Calculated properties

Be2 K2 O9 Si3 (P21/c) was studied in DFT (r2SCAN), where its average net Bader charge per K atom equals 0.88 e, its average net Bader charge per Be atom equals 1.77 e, its average net Bader charge per Si atom equals 3.33 e and its average net Bader charge per O atom equals -1.70 e.